MnCo7 (space group Im-3m, No. 229) by HSE06 -> unit cell volume 191.4 Å³, number of atoms in the cell 16
Ti2AuNiCu2In2 (space group P-4m2) by HSE12s+SOC -> unit cell volume 123.7 Å³, number of atoms in the cell 8
La2RuCuZn4 (space group Amm2, No. 38) by PET-MAD-S 1.6 (machine-learned potential) -> unit cell volume (Z = 2) 308.4 Å³
AuInS2 (space group Pna21, No. 33) by PET-OMat-S (machine-learned potential) -> unit cell volume (Z = 4) 422.1 Å³